First-principles data

Task: estimate the PBEsol+DMFT result for a thin (100)-oriented layer of tungsten monoboride (WB) (around 10 angstroms thick, outermost tungsten swapped out for molybdenum).
Answer: electronic specific-heat coefficient γ 2.478 mJ/(mol K²)

Task: estimate the r2SCAN+rVV10 result for Tl<sub>3</sub>Np<sub>2</sub>ZrS<sub>6</sub> [C2/m].
Answer: E<sub>hull</sub> 78 meV/atom, atomisation energy per atom 4.86 eV atom⁻¹, DOS at the Fermi level 0.28 per eV per atom, band-structure Sommerfeld coefficient γ<sub>band</sub> 8.0 mJ/(mol K²), density 7.44 g/cm^3 and SOC-corrected formation energy -1.345 eV atom⁻¹